First-principles data

vdW-DF-C09 predicts that a neutral Sb vacancy (site 3 of 3) in InAl4Sb5 in I-4m2 (30-atom cell, from the pure elements) (remark: doubtful: it includes the strain energy of another functional's geometry) has a defect formation enthalpy ΔHf of 3.3 eV.
r²SCAN+rVV10 gives C7H6N4S3 in P2_1 a mh* along a of 2.6 m_0 and an effective mass of holes in the b direction of 5.9 m_0.
r²SCAN+rVV10 predicts that Mo(110) on Ti-ended Ti2SnC(0001) (211 MAX structure) has an interface separation energy of 4.78 J m⁻², a work of adhesion (capped at twice the metal surface energy) of 4.78 J m⁻², an equilibrium contact angle of 65.2 ° and a vertical distance across the interface of 2.39 angstrom.
r²SCAN+rVV10 shifted to the HSE06 gap gives C15H24N2O4 in P1 a long-wavelength refractive index of 1.67, an electronic part of the relative permittivity (εel) of 2.78, a RI at 589 nm of 1.69, a long-wavelength refractive-index anisotropy of 0.176, a birefringence (λ = 589 nm) of 0.194 and an Abbe number of 38.